Simulation summary

| Crystal | Space group | Method | Largest local moment [μ_B] | Magnetic polarization J [T] | abs((N_↑ − N_↓)/(N_↑ + N_↓)) at EF [%] | Energy of the lowest non-ferromagnetic order relative to the ferromagnetic state [meV per magnetic atom] |
|---|---|---|---|---|---|---|
| Co-Pt compound Co3Pt5 | Cmmm | r2SCAN | 2.24 | 0.85 | 42 | 11 |